| crystal | space group | system | method | remark | result | measured |
|---|---|---|---|---|---|---|
| CB4Cl6O | R3m | - | HSE06+BSE | - | lowest direct exciton binding energy 2.477 eV; lowest dipole-allowed exciton energy 3.569 eV; refractive index at 589 nm including excitonic effects 1.823 | - |
| HZO | No. 115 | - | HSE06+BSE | - | lowest direct exciton binding energy 0.441 eV; lowest dipole-allowed exciton energy 5.628 eV; refractive index at 589 nm including excitonic effects 2.311 | - |
| potassium niobium bismuth oxide (K₃Nb₂BiO₉) | No. 164 | - | HSE06+BSE | - | lowest direct exciton binding energy 0.407 eV; refractive index at 589 nm including excitonic effects 2.458 | - |
| SnSiO₄ | No. 17 | - | HSE06+BSE | - | lowest direct exciton binding energy 1.852 eV; lowest dipole-allowed exciton energy 2.912 eV; refractive index at 589 nm including excitonic effects 1.696 | - |
| 2H-cuprous aluminate | No. 194 | +2.4% strain applied along the [112̄0] axis | G0W0+BSE | doubtful: the reference from which the result counts may be unsound | lowest direct exciton binding energy 0.593 eV | - |
| helium | No. 225 | under 4 GPa | G0W0+BSE | - | lowest direct exciton binding energy 4.863 eV; lowest dipole-allowed exciton energy 23.72 eV; refractive index at 589 nm including excitonic effects 1.154 | - |
| scandium aluminum gallium nitride (ScAl₆GaN₈) | No. 156 | +3.6% strain applied along the [0001] axis | HSE06+BSE | - | lowest direct exciton binding energy 0.612 eV; lowest dipole-allowed exciton energy 3.576 eV; reflectivity R(λ = 589 nm) 15.09 %; refractive index n (λ = 589 nm) 2.271 | - |
| Al₄SiO₈ | No. 12 | -1.2% biaxial strain parallel to (001) | HSE06+BSE | - | lowest direct exciton binding energy 0.666 eV; refractive index at 589 nm including excitonic effects 1.735 | unstrained Al4SiO8 (2:1 mullite, Pbam): refractive index 1.66 (approximate average index) |
| scandium aluminate | No. 26 | - | G0W0+BSE | - | lowest direct exciton binding energy 0.710 eV; refractive index at 589 nm including excitonic effects 2.004 | - |
| Ca₃Al₃Sn₂VO₁₄ | No. 150 | - | HSE06+BSE | - | lowest direct exciton binding energy 1.349 eV; lowest dipole-allowed exciton energy 1.879 eV | - |
| potassium indium molybdenum oxide (KInMo₂O₈) | No. 164 | - | HSE06+BSE | - | lowest direct exciton binding energy 2.412 eV; lowest dipole-allowed exciton energy 4.018 eV; refractive index at 589 nm including excitonic effects 1.828 | - |
| magnesium zirconate | No. 155 | - | HSE06+BSE | - | lowest direct exciton binding energy 0.935 eV; lowest dipole-allowed exciton energy 4.308 eV; refractive index at 589 nm including excitonic effects 2.042 | - |